formula & symmetry & case & theory & remark & result \\
\hline
tetragonal MoPtO$_4$ & I4$_1$md, tetragonal & using the MnPtO$_4$ cell parameters & PBEsol+DMFT & - & largest lasting moment of a d shell in the paramagnet 1.346 μB; largest instantaneous moment of a d shell 1.979 μB \\
cubic Cs$_2$NaCoC$_6$N$_6$ & Fm-3m, cubic & +1.2% (001) biaxial strain & PBEsol+DMFT & - & largest lasting moment of a d shell in the paramagnet 0.039 μB; largest instantaneous moment of a d shell 1.256 μB \\
Ta2NbAl9 & Fmmm & - & PBEsol+DMFT & - & largest lasting moment of a d shell in the paramagnet 0.053 μB; largest instantaneous moment of a d shell 1.696 μB; mass enhancement of the quasiparticles 1.026 \\
tetragonal FeCo$_5$Cd$_2$ & I4/mmm, tetragonal & - & PBEsol+DMFT & - & largest lasting moment of a d shell in the paramagnet 2.226 μB; largest instantaneous moment of a d shell 2.554 μB \\
Zr6VSb2 & P31m & In substituting for Sb, 1 in 6 & PBEsol+DMFT & - & largest lasting moment of a d shell in the paramagnet 0.256 μB; largest instantaneous moment of a d shell 1.925 μB \\
tetragonal Fe$_3$Co$_3$Pt$_2$Ni$_2$(110) surface & P4mm, tetragonal & thickness t = 3.9 Å & PBEsol+DMFT & - & largest lasting moment of a d shell in the paramagnet 2.707 μB; largest instantaneous moment of a d shell 2.869 μB \\
cubic MnRh$_2$In & Fm-3m, cubic & point defect Zn$_{In}$, sublattice concentration 1/8 & PBEsol+DMFT & not the ground state & largest lasting moment of a d shell in the paramagnet 4.023 μB; largest instantaneous moment of a d shell 4.120 μB \\
orthorhombic Ti$_2$PtAu & Cmmm, orthorhombic & - & PBEsol+DMFT & - & largest lasting moment of a d shell in the paramagnet 0.320 μB; largest instantaneous moment of a d shell 1.665 μB; mass enhancement of the quasiparticles 1.319 \\
MnCo8Pt2Pd & Amm2 & - & PBEsol+DMFT & - & largest lasting moment of a d shell in the paramagnet 3.681 μB; largest instantaneous moment of a d shell 3.823 μB \\
L12 CrPt$_3$ & Pm-3m, cubic & point defect Si$_{Cr}$, sublattice concentration 1/8 & PBEsol+DMFT & - & largest lasting moment of a d shell in the paramagnet 3.615 μB; largest instantaneous moment of a d shell 3.836 μB \\
orthorhombic ordered Ta$_{0.125}$Nb$_{0.875}$P & Cmm2, orthorhombic & - & PBEsol+DMFT & - & largest lasting moment of a d shell in the paramagnet 0.098 μB; largest instantaneous moment of a d shell 1.718 μB \\
Ta4Ti3 & P6/mmm & - & PBEsol+DMFT & - & largest lasting moment of a d shell in the paramagnet 0.229 μB; largest instantaneous moment of a d shell 1.634 μB; mass enhancement of the quasiparticles 1.109 \\